r²SCAN+rVV10 predicts that Pt3Tl2Sb (P-6m2) has a unit-cell volume of 128.3 Å³ and a number of atoms in the cell of 6.

PBEsol predicts that rhombohedral ordered Si<sub>0.4</sub>Ge<sub>0.6</sub> (R3m, #160) has a volume of the unit cell (hexagonal axes, 30 atoms) of 646.4 Å³.

PBEsol predicts that luzonite-type InGa<sub>3</sub>P<sub>4</sub> has a volume of the conventional unit cell of 170.7 Å³ and a number of formula units Z of 1.

HSE06+D3 gives triclinic CdAlI<sub>4</sub> (P-1, #2) a volume of the conventional unit cell (12 atoms) of 442.9 Å³.

r2SCAN gives cubic GaNb<sub>4</sub>S<sub>8</sub> (F-43m, #216) a unit cell volume (52 atoms) of 1010 Å³.

LDA gives monoclinic Y<sub>4</sub>SnSbSeS (P2/m, #10) a cell volume of 197.3 Å³ and a number of atoms in the cell of 8.

r²SCAN+U gives cubic Ni<sub>6</sub>PtO<sub>8</sub> (Fm-3m, #225) a unit-cell volume (60 atoms) of 597.0 Å³.

BEEF-vdW gives trigonal Ti<sub>2</sub>NbAl<sub>9</sub> (P-3m1, #164) a cell volume (Z = 1) of 189.1 Å³.

r²SCAN+rVV10 gives TlBiO2 (I-4m2) a unit cell volume of 646.7 Å³ and a number of formula units Z of 8.

r²SCAN+U predicts that monoclinic YbCo<sub>7</sub>F<sub>16</sub> (C2, #5) has a conventional cell volume (48 atoms) of 538.6 Å³ and a volume per atom of 11.22 Å³.

r2SCAN predicts that tetragonal Ti<sub>2</sub>Re (I4/mmm, #139) has a volume of the conventional unit cell of 96.24 Å³ and a number of atoms in the cell of 6.

r²SCAN+rVV10 predicts that orthorhombic BeGeN<sub>2</sub> (Pna2<sub>1</sub>, #33) has a unit cell volume of 146.4 Å³, a number of formula units Z of 4 and a volume per atom of 9.151 Å³.

r²SCAN+D3(BJ) gives orthorhombic PF<sub>3</sub> (Ama2, #40) (remark: doubtful) a cell volume of 275.8 Å³ and a number of atoms in the cell of 16.

r2SCAN gives monoclinic Mg<sub>5</sub>In<sub>12</sub>Sn<sub>2</sub> (C2/m, #12) a volume of the unit cell of 958.7 Å³, a number of atoms in the cell of 38 and a volume per atom of 25.23 Å³.

r2SCAN predicts that hexagonal Ti<sub>4</sub>ZnGaC<sub>2</sub> (P-6m2, #187) has a unit cell volume (8 atoms) of 109.2 Å³.

PET-OMAD-S (machine-learned potential) gives monoclinic Ga<sub>2</sub>Te<sub>3</sub> (Cc, #9) a volume of the conventional unit cell of 610.2 Å³ and a number of formula units Z of 4.

r²SCAN+U predicts that monoclinic Co<sub>2</sub>Au<sub>2</sub>O<sub>5</sub> (C2/m, #12) has a unit cell volume (72 atoms) of 852.5 Å³ and a volume per atom of 11.84 Å³.

LDA gives monoclinic InAlSe<sub>2</sub> (Cc, #9) a unit cell volume of 393.2 Å³ and a number of formula units Z of 4.

PBEsol gives NiVF6 (R-3) (remark: not the ground state) a cell volume (hexagonal axes) of 284.4 Å³ and a number of formula units Z of 3.

BEEF-vdW predicts that monoclinic Al<sub>4</sub>Ga<sub>2</sub>N<sub>3</sub>P<sub>3</sub> (Cm, #8) has a unit cell volume of 376.2 Å³ and a number of formula units Z of 2.

PET-MAD-S 1.6 (machine-learned potential) predicts that tetragonal NaLiSe (P4<sub>2</sub>/mmc, #131) has a volume of the unit cell (Z = 2) of 133.5 Å³.

optB88-vdW predicts that cubic Li<sub>2</sub>PtGa (F-43m, #216) has a volume of the unit cell of 226.7 Å³, a number of atoms in the cell of 16 and a volume per atom of 14.17 Å³.

r2SCAN gives tetragonal Ag<sub>2</sub>ZnI<sub>4</sub> (P-42m, #111) a cell volume (Z = 1) of 255.8 Å³ and a volume per atom of 36.55 Å³.

MACE-MPA-0 (machine-learned potential) predicts that H₄NiPtRb₄ (P4/mmm, no. 123) has a unit cell volume (Z = 1) of 238.8 Å³.